First-principles data

With HSE06, we obtain for a silicon dopant on a germanium site adjacent to a phosphorus dopant on a germanium site in hexagonal germanium oxide (remark: P_Ge–Si_Ge(-1) has rearranged away from the named sites; the host may rearrange around P_Ge–Si_Ge(-1)) a (+1/-1) CTL above the VBM of 5.31 eV and a (+1/-1) CTL below the CBM of 0.16 eV.